Computed values

| Formula | Symmetry | Functional | Result |
|---|---|---|---|
| TiRhAs | No. 216 | HSE06 | unit-cell volume (Z = 4) 197.5 Å³; volume per atom 16.46 Å³ |
| Ir$_{3}$Pb$_{7}$ | No. 229 | PBEsol | unit-cell volume (40 atoms) 936.3 Å³ |
| UPdIn | No. 189 | r2SCAN | unit-cell volume (Z = 3) 202.5 Å³; volume per atom 22.50 Å³ |
| ScZrRh$_{6}$ | No. 123 | r2SCAN | unit-cell volume (8 atoms) 119.8 Å³ |